Simulation summary

GGA-PBEsol predicts that the (10-10) surface of BaPt2CuGa4 in R-3m (3.7 Å film) has a D(E) averaged from about 0.2 eV below to about 0.2 eV above E$_F$ of 0.547 states/eV per atom.
r²SCAN gives a (100) slab of TaRh$_2$ in Cmmm (slab thickness = 5.8 Å) a D(E) averaged from about 0.2 eV below to about 0.2 eV above E$_F$ of 0.593 states/eV per atom.
AM05 gives TaCo$_2$B$_2$ in I4/mmm (biaxial ε$_∥$ = -0.75%, (110) plane) a D(E) averaged from about 0.2 eV below to about 0.2 eV above E$_F$ of 0.583 states/eV per atom, an elastic strain energy of 2.466 meV/atom and a ⟨σ$_∥$⟩ (tension positive) of -5.584 GPa.
GGA-PBEsol gives MgTiNi$_2$ in Fm$\bar{3}$m (using the MgZrNi$_2$ cell parameters) a D(E) averaged from about 0.2 eV below to about 0.2 eV above E$_F$ of 0.896 states/eV per atom, a mean Fermi velocity ⟨v$_F$⟩ of 3.651 10⁵ m/s, a largest atomic spin magnetic moment of 0.000 Bohr magnetons, a direction-averaged Drude plasma frequency of 4.814 eV and a directionally averaged resistivity–mean free path product of 8.339 10⁻¹⁶ Ω m².
GGA-PBEsol predicts that YAg2In4 in P4/mmm (on the lattice of ScAg2In4) has a D(E) averaged from about 0.2 eV below to about 0.2 eV above E$_F$ of 0.367 states/eV per atom.
HSE predicts that Fe$_7$Pd in I4/mmm has a D(E) averaged from about 0.2 eV below to about 0.2 eV above E$_F$ of 0.310 states/eV per atom, a spin polarization near the Fermi level of -28.48 % and a largest atomic spin magnetic moment of 3.139 Bohr magnetons.
MN12-SX gives Zn4GeSb3 in Pm-3m (on the lattice of Au4GeSb3) a D(E) averaged from about 0.2 eV below to about 0.2 eV above E$_F$ of 0.399 states/eV per atom.
WC predicts that ordered MnSe$_{0.5}$Te$_{0.5}$ in P3m1 (remark: not the ground state) has a D(E) averaged from about 0.2 eV below to about 0.2 eV above E$_F$ of 0.463 states/eV per atom, a mean Fermi velocity ⟨v$_F$⟩ of 1.044 10⁵ m/s, a spin polarization near the Fermi level of -80.68 % and a largest atomic spin magnetic moment of 4.374 Bohr magnetons.
HSE predicts that Zn$_2$SnMg$_2$Se$_5$ in I4mm has a D(E) averaged from about 0.2 eV below to about 0.2 eV above E$_F$ of 0.111 states/eV per atom.
r²SCAN predicts that Nb$_6$PtGa in I4/mmm has a D(E) averaged from about 0.2 eV below to about 0.2 eV above E$_F$ of 0.857 states/eV per atom.
rVV10 predicts that ReMo2Se2Te4 in P-6m2 has a D(E) averaged from about 0.2 eV below to about 0.2 eV above E$_F$ of 0.323 states/eV per atom.
r2SCAN+D3(BJ) gives CaSc$_4$Ga$_5$ in P4/mmm a D(E) averaged from about 0.2 eV below to about 0.2 eV above E$_F$ of 0.443 states/eV per atom.